First-principles data

Crystal, Symmetry, Functional, "Unit cell volume (hexagonal axes, Z = 3) [Å³]"
Pd4CaO8, "R-3m, #166", r2SCAN meta-GGA, 549.7